tetragonal TiCu4ZnAl2 [I4_1/amd, #141] by r2SCAN meta-GGA => unscreened plasma energy of free electrons 3.43 eV, least unscreened plasma energy over polarisations 2.69 eV, lowest plasmon 15.31 eV, sunlight absorbed by an opaque piece 41 %, daylight through a 10 nm film 20 %, width of hyperbolic range 0.00 eV
YAuO [P4/nmm] by r2SCAN meta-GGA => unscreened plasma energy of free electrons 1.70 eV, least unscreened plasma energy over polarisations 0.23 eV, lowest plasmon 12.94 eV, sunlight absorbed by an opaque piece 56 %, width of hyperbolic range 0.00 eV
tetragonal Tm3Sb [P4_2/n, #86] by r2SCAN+rVV10 => unscreened plasma energy of free electrons 1.47 eV, least unscreened plasma energy over polarisations 1.17 eV, lowest plasmon 14.71 eV, plasmonic quality −ε1/ε2 at 633 nm 0.05, sunlight absorbed by an opaque piece 50 %, daylight through a 10 nm film 37 %
orthorhombic Sr2Ga3Si [Fmmm, #69] by r2SCAN meta-GGA => unscreened plasma energy of free electrons 2.50 eV, least unscreened plasma energy over polarisations 2.18 eV, lowest plasmon 12.33 eV, sunlight absorbed by an opaque piece 57 %, daylight through a 10 nm film 22 %, width of hyperbolic range 0.00 eV
tetragonal Zr6IrAu [I4/mmm, #139] by r2SCAN meta-GGA => unscreened plasma energy of free electrons 3.49 eV, least unscreened plasma energy over polarisations 3.08 eV, lowest plasmon 16.03 eV, plasmonic quality −ε1/ε2 at 633 nm 0.34, sunlight absorbed by an opaque piece 36 %, daylight through a 10 nm film 21 %
tetragonal MgPd5Au2 [I4/mmm, #139] by r2SCAN meta-GGA => unscreened plasma energy of free electrons 5.78 eV, least unscreened plasma energy over polarisations 5.26 eV, plasmonic quality −ε1/ε2 at 633 nm 0.67, sunlight absorbed by an opaque piece 33 %, daylight through a 10 nm film 31 %, width of hyperbolic range 0.00 eV
tetragonal GaGe2Bi [I-42d, #122] by r2SCAN+rVV10 => unscreened plasma energy of free electrons 1.55 eV, lowest plasmon 14.91 eV, sunlight absorbed by an opaque piece 52 %, daylight through a 10 nm film 30 %, width of hyperbolic range 0.00 eV, mean interband ε2 from 800 to 2500 nm 18
tetragonal CaIr2Zn4 [I4/mmm, #139] by r2SCAN meta-GGA => unscreened plasma energy of free electrons 4.54 eV, least unscreened plasma energy over polarisations 4.01 eV, lowest plasmon 14.63 eV, plasmonic quality −ε1/ε2 at 633 nm 0.56, sunlight absorbed by an opaque piece 37 %, daylight through a 10 nm film 45 %
Sc2PdPt [Fm-3m] by r2SCAN meta-GGA => unscreened plasma energy of free electrons 6.07 eV, lowest plasmon 11.01 eV, plasmonic quality −ε1/ε2 at 633 nm 0.91, sunlight absorbed by an opaque piece 37 %, daylight through a 10 nm film 56 %, mean interband ε2 from 800 to 2500 nm 20
tetragonal CeCdSn2 [P4/mmm, #123] by r2SCAN meta-GGA => unscreened plasma energy of free electrons 5.04 eV, plasmonic quality −ε1/ε2 at 633 nm 0.47, sunlight absorbed by an opaque piece 31 %, daylight through a 10 nm film 23 %, mean interband ε2 from 800 to 2500 nm 48
tetragonal Ta2OsB2 [P4/mnc, #128] by r2SCAN meta-GGA => unscreened plasma energy of free electrons 3.24 eV, least unscreened plasma energy over polarisations 3.18 eV, sunlight absorbed by an opaque piece 44 %, daylight through a 10 nm film 21 %, width of hyperbolic range 0.00 eV, mean interband ε2 from 800 to 2500 nm 42
LaNi2Ir [R3m] by r2SCAN meta-GGA => unscreened plasma energy of free electrons 3.52 eV, least unscreened plasma energy over polarisations 2.30 eV, lowest plasmon 9.05 eV, plasmonic quality −ε1/ε2 at 633 nm 0.09, sunlight absorbed by an opaque piece 41 %, daylight through a 10 nm film 25 %
cubic ZrCoIrAl [F-43m, #216] by r2SCAN meta-GGA => unscreened plasma energy of free electrons 3.30 eV, lowest plasmon 16.40 eV, sunlight absorbed by an opaque piece 55 %, daylight through a 10 nm film 26 %, mean interband ε2 from 800 to 2500 nm 19
BaRh2Bi2 [P21/m] by r2SCAN+rVV10 => unscreened plasma energy of free electrons 3.43 eV, least unscreened plasma energy over polarisations 2.08 eV, lowest plasmon 10.89 eV, plasmonic quality −ε1/ε2 at 633 nm 0.33, sunlight absorbed by an opaque piece 44 %, daylight through a 10 nm film 40 %
orthorhombic CaPdAl [Pnma, #62] by r2SCAN meta-GGA => unscreened plasma energy of free electrons 4.20 eV, least unscreened plasma energy over polarisations 2.70 eV, lowest plasmon 12.07 eV, plasmonic quality −ε1/ε2 at 633 nm 0.69, sunlight absorbed by an opaque piece 35 %, daylight through a 10 nm film 34 %
Sr5Zn6 [Cmmm] by r2SCAN meta-GGA => unscreened plasma energy of free electrons 3.82 eV, least unscreened plasma energy over polarisations 2.50 eV, lowest plasmon 9.95 eV, plasmonic quality −ε1/ε2 at 633 nm 1.1, sunlight absorbed by an opaque piece 30 %, daylight through a 10 nm film 47 %
hexagonal Ti4SbN2S [P-6m2, #187] by r2SCAN meta-GGA => unscreened plasma energy of free electrons 3.84 eV, least unscreened plasma energy over polarisations 3.34 eV, lowest plasmon 18.48 eV, plasmonic quality −ε1/ε2 at 633 nm 0.10, sunlight absorbed by an opaque piece 41 %, daylight through a 10 nm film 26 %
LiYbS2 [R-3m] by r2SCAN meta-GGA => unscreened plasma energy of free electrons 0.92 eV, lowest plasmon 19.00 eV, sunlight absorbed by an opaque piece 81 %, daylight through a 10 nm film 86 %, mean interband ε2 from 800 to 2500 nm 5.5
tetragonal Sr2MgAg4Zn3 [P-4m2, #115] by r2SCAN meta-GGA => unscreened plasma energy of free electrons 5.39 eV, least unscreened plasma energy over polarisations 5.04 eV, lowest plasmon 8.55 eV, plasmonic quality −ε1/ε2 at 633 nm 1.9, sunlight absorbed by an opaque piece 19 %, daylight through a 10 nm film 39 %
orthorhombic Ca2NiZn2 [Ibam, #72] by r2SCAN meta-GGA => unscreened plasma energy of free electrons 2.37 eV, least unscreened plasma energy over polarisations 1.93 eV, lowest plasmon 10.69 eV, plasmonic quality −ε1/ε2 at 633 nm 0.55, sunlight absorbed by an opaque piece 36 %, daylight through a 10 nm film 39 %
EuNi12B6 [R-3m] by r2SCAN meta-GGA => unscreened plasma energy of free electrons 2.80 eV, least unscreened plasma energy over polarisations 2.70 eV, lowest plasmon 13.06 eV, plasmonic quality −ε1/ε2 at 633 nm 0.34, sunlight absorbed by an opaque piece 39 %, daylight through a 10 nm film 29 %
tetragonal Fe5AlSi4 [P4/mmm, #123] by r2SCAN meta-GGA => unscreened plasma energy of free electrons 4.09 eV, least unscreened plasma energy over polarisations 3.34 eV, sunlight absorbed by an opaque piece 54 %, daylight through a 10 nm film 24 %, mean interband ε2 from 800 to 2500 nm 8.1
monoclinic Hf2Pd2Zn3 [C2/m, #12] by r2SCAN meta-GGA => unscreened plasma energy of free electrons 4.03 eV, least unscreened plasma energy over polarisations 3.69 eV, lowest plasmon 13.82 eV, plasmonic quality −ε1/ε2 at 633 nm 0.33, sunlight absorbed by an opaque piece 40 %, daylight through a 10 nm film 30 %
Sr2MgAl3Ge4 [P-4m2] by r2SCAN meta-GGA => unscreened plasma energy of free electrons 5.36 eV, least unscreened plasma energy over polarisations 1.54 eV, lowest plasmon 13.56 eV, sunlight absorbed by an opaque piece 43 %, daylight through a 10 nm film 23 %, width of hyperbolic range 0.83 eV